First-principles data

tetragonal InLaNY2 (P4/mmm, tetragonal) by r²SCAN -> mean Bader charge (La) 1.26 e, mean Bader charge (Y) 1.49 e, mean Bader charge (In) -2.21 e, mean Bader charge (N) -2.03 e
tetragonal ordered Mg2Sn0.5Si0.5 (P4/mmm, tetragonal) by r²SCAN -> mean Bader charge (Mg) 1.54 e, mean Bader charge (Sn) -3.05 e, mean Bader charge (Si) -3.10 e